SiH3Cl (Pmn2_1, orthorhombic) by HSE06+D3 => conventional cell volume 169.0 Å³, number of atoms in the cell 10
Sc3VO6 (R-3, rhombohedral) by HSE06 => conventional cell volume (hexagonal axes, Z = 6) 686.4 Å³